Calculated properties

K2UZr2Te6 in C2/m by r²SCAN+rVV10 → K 3p orbital occupancy per atom 6.0, centre of gravity of the occupied K 3p states with respect to the Fermi energy -15.23 eV, U 6d orbital occupancy per atom 2.4, U 5f orbital occupancy per atom 3.0, centre of gravity of the occupied U 5f states with respect to the Fermi energy -0.93 eV, Zr 4d orbital occupancy per atom 2.8
cubic MgPdCuIn in F-43m by DFT-r2SCAN → In 5p orbital occupancy per atom 2.9, centre of gravity of the occupied In 5p states with respect to the Fermi energy -3.20 eV